First-principles data

Task: estimate the DFT (LDA) result for Al1 P1 Si1 (Cm, #8).
Answer: cell volume V 241.5 Å³, number of atoms in the cell 12 and volume per atom 20.13 Å³

Task: estimate the DFT (r2SCAN) result for MgRuIrSn intermetallic (F-43m, #216).
Answer: cell volume V (Z = 4) 248.6 Å³ and volume per atom 15.54 Å³

Task: estimate the DFT (r2SCAN) result for manganese chromium sulfide (MnCrS2) (R-3m, #166).
Answer: cell volume V (hexagonal axes, 12 atoms) 200.8 Å³

Task: estimate the DFT (r2SCAN) result for magnesium zinc oxide (MgZn3O4) (P3m1, #156).
Answer: cell volume V 94.88 Å³ and number of formula units Z 1

Task: estimate the DFT (r2SCAN) result for TiW (Pmma).
Answer: cell volume V 195.0 Å³ and number of atoms in the cell 12

Task: estimate the MS-PBEl result for Ti2Co3Al intermetallic (P4/mmm, #123).
Answer: cell volume V 76.57 Å³ and number of formula units Z 1

Task: estimate the hybrid DFT (HSE06) result for InSiS3 (P-31m).
Answer: cell volume V (10 atoms) 253.5 Å³ and volume per atom 25.35 Å³

Q: What does DFT-PBE give for TiZrCu intermetallic (I4mm, #107)?
A: The cell volume V (6 atoms) is 105.1 Å³ and the volume per atom is 17.51 Å³.

Task: estimate the DFT-PBEsol result for nickel germanide (Ni5Ge) (C2/m, #12).
Answer: cell volume V (12 atoms) 128.9 Å³

Q: What does DFT (r2SCAN) give for yttrium technetium oxide (Y5Tc2O12) (C2/m, #12)?
A: The cell volume V (Z = 2) is 495.5 Å³.

Q: What does DFT (r2SCAN) give for VNi9Ga2 intermetallic (P4/mmm, #123)?
A: The cell volume V (12 atoms) is 131.5 Å³.

Q: What does DFT (r2SCAN) give for Cd1 Li1 P1 S4 (I-4, #82)?
A: The cell volume V is 330.0 Å³ and the number of atoms in the cell is 14.